First-principles data

Er3Cu3Sb4 in I-43d, at 300 K
functional: r2SCAN meta-GGA
κph: 2.0 W m-1 K-1
monoisotopic lattice thermal conductivity: 2.0 W m-1 K-1
lattice thermal conductivity κL for 100 nm grains: 1.4 W m-1 K-1
lattice contribution to the thermal diffusivity: 1.1 mm²/s
volumetric specific heat at constant volume: 1.87 MJ/(m³ K)
heat-capacity-weighted anharmonic phonon linewidth as a percentage of frequency: 1.4

As2 O9 Zr2 in Cmce, at 300 K
functional: r2SCAN meta-GGA
κ_lat (a axis): 3.8 W m-1 K-1
phonon thermal conductivity along b: 3.4 W m-1 K-1
LTC along the c-axis: 3.0 W m-1 K-1

In1 Pt1 in C2/m, at 300 K
functional: r2SCAN meta-GGA
remark: metallic, and in good metals electrons carry most of the heat; the lattice part leaves out scattering by electrons, so may be too high
κ_lat (a axis): 1.3 W m-1 K-1
phonon thermal conductivity along b: 1.6 W m-1 K-1
LTC along the c-axis: 1.2 W m-1 K-1

Ba2 Fe1 O6 Sc1 in Fm-3m, at 300 K
functional: r2SCAN+U
κph: 8.4 W m-1 K-1
monoisotopic lattice thermal conductivity: 8.5 W m-1 K-1
lattice thermal conductivity κL for 100 nm grains: 5.4 W m-1 K-1
lattice contribution to the thermal diffusivity: 3.2 mm²/s
volumetric specific heat at constant volume: 2.65 MJ/(m³ K)
heat-capacity-weighted anharmonic phonon linewidth as a percentage of frequency: 1.6

As1 P3 in Cm, at 600 K
functional: r2SCAN+rVV10
κph: 11 W m-1 K-1
monoisotopic lattice thermal conductivity: 11 W m-1 K-1
lattice thermal conductivity κL for 100 nm grains: 7.5 W m-1 K-1
lattice contribution to the thermal diffusivity: 6.1 mm²/s
volumetric specific heat at constant volume: 1.76 MJ/(m³ K)
heat-capacity-weighted anharmonic phonon linewidth as a percentage of frequency: 1.3

ceria (CeO2) in Fm-3m, at 600 K
functional: r2SCAN meta-GGA
κph: 6.9 W m-1 K-1
monoisotopic lattice thermal conductivity: 6.9 W m-1 K-1
lattice thermal conductivity κL for 100 nm grains: 6.0 W m-1 K-1
lattice contribution to the thermal diffusivity: 2.3 mm²/s
volumetric specific heat at constant volume: 2.94 MJ/(m³ K)
heat-capacity-weighted anharmonic phonon linewidth as a percentage of frequency: 5.0

Bi1 O6 Rh3 in Cmmm, at 300 K
functional: r2SCAN meta-GGA
remark: metallic, and in good metals electrons carry most of the heat; the lattice part leaves out scattering by electrons, so may be too high
κ_lat (a axis): 19 W m-1 K-1
phonon thermal conductivity along b: 18 W m-1 K-1
LTC along the c-axis: 20 W m-1 K-1

Ba2 Br2 F1 H1 in P-4m2, at 300 K
functional: r2SCAN+rVV10
κph: 3.3 W m-1 K-1
monoisotopic lattice thermal conductivity: 3.3 W m-1 K-1
lattice thermal conductivity κL for 100 nm grains: 2.6 W m-1 K-1
lattice contribution to the thermal diffusivity: 2.3 mm²/s
volumetric specific heat at constant volume: 1.43 MJ/(m³ K)
heat-capacity-weighted anharmonic phonon linewidth as a percentage of frequency: 1.8

Ba3 O9 Sn2 Zr1 in P-3m1, at 600 K
functional: r2SCAN meta-GGA
κph: 3.6 W m-1 K-1
monoisotopic lattice thermal conductivity: 3.7 W m-1 K-1
lattice thermal conductivity κL for 100 nm grains: 3.0 W m-1 K-1
lattice contribution to the thermal diffusivity: 1.3 mm²/s
volumetric specific heat at constant volume: 2.73 MJ/(m³ K)
heat-capacity-weighted anharmonic phonon linewidth as a percentage of frequency: 4.7

RbBaPO4 in Pnma, at 300 K
functional: r2SCAN meta-GGA
κph: 1.2 W m-1 K-1
monoisotopic lattice thermal conductivity: 1.2 W m-1 K-1
lattice thermal conductivity κL for 100 nm grains: 1.0 W m-1 K-1
lattice contribution to the thermal diffusivity: 0.62 mm²/s
volumetric specific heat at constant volume: 1.90 MJ/(m³ K)

Cr1 Ga2 O6 V1 in R3, at 300 K
functional: r2SCAN+U
κph: 9.3 W m-1 K-1
monoisotopic lattice thermal conductivity: 9.3 W m-1 K-1
lattice thermal conductivity κL for 100 nm grains: 6.0 W m-1 K-1
lattice contribution to the thermal diffusivity: 3.0 mm²/s
volumetric specific heat at constant volume: 3.11 MJ/(m³ K)
heat-capacity-weighted anharmonic phonon linewidth as a percentage of frequency: 1.9

Cu1 O4 Se1 in P21/m, at 300 K
functional: r2SCAN meta-GGA
κ_lat (a axis): 5.0 W m-1 K-1
phonon thermal conductivity along b: 2.9 W m-1 K-1
LTC along the c-axis: 2.5 W m-1 K-1

Mn3 O8 Zn2 in C2/m, at 300 K
functional: r2SCAN+U
κ_lat (a axis): 10 W m-1 K-1
phonon thermal conductivity along b: 12 W m-1 K-1
LTC along the c-axis: 17 W m-1 K-1

Mg1 Mn1 S4 V1 in Imm2, at 600 K
functional: r2SCAN meta-GGA
remark: metallic, and in good metals electrons carry most of the heat; the lattice part leaves out scattering by electrons, so may be too high
κph: 2.6 W m-1 K-1
monoisotopic lattice thermal conductivity: 2.6 W m-1 K-1
lattice thermal conductivity κL for 100 nm grains: 2.0 W m-1 K-1
lattice contribution to the thermal diffusivity: 1.2 mm²/s
volumetric specific heat at constant volume: 2.10 MJ/(m³ K)
heat-capacity-weighted anharmonic phonon linewidth as a percentage of frequency: 3.9

ordered Mg0.8Zn0.2O in C2/m, at 300 K
functional: r2SCAN meta-GGA
κ_lat (a axis): 16 W m-1 K-1
phonon thermal conductivity along b: 21 W m-1 K-1
LTC along the c-axis: 14 W m-1 K-1

Ag2MnGeS4 in I-4, at 300 K
functional: r2SCAN meta-GGA
κph: 0.67 W m-1 K-1
monoisotopic lattice thermal conductivity: 0.67 W m-1 K-1
lattice thermal conductivity κL for 100 nm grains: 0.58 W m-1 K-1
lattice contribution to the thermal diffusivity: 0.39 mm²/s
volumetric specific heat at constant volume: 1.72 MJ/(m³ K)
heat-capacity-weighted anharmonic phonon linewidth as a percentage of frequency: 5.2